Simulation summary

DFT-PBEsol predicts that Sn₂GeSi in P4̄m2 (uniaxial strain ∥ [001]: +3%) (remark: doubtful) has a tension-positive uniaxial stress of 2.020 GPa.